{"formula": "TiZrN2", "sg": "P-6m2", "xc": "PET-OMat-S (machine-learned potential)", "conventional cell volume [Å³]": 44.71, "number of atoms in the cell": 4, "volume per atom [Å³]": 11.18}
{"formula": "LaPtSn2", "sg": "P21/m", "xc": "DFT-PBEsol", "conventional cell volume (Z = 2) [Å³]": 196.9}
{"formula": "L10 AuCu", "sg": "P4/mmm", "xc": "EAM (force field)", "conventional cell volume [Å³]": 28.22, "number of formula units Z": 1, "volume per atom [Å³]": 14.11}
{"formula": "CrRh2", "sg": "C2/m", "xc": "HISS", "remark": "doubtful", "conventional cell volume [Å³]": 85.89, "number of formula units Z": 2}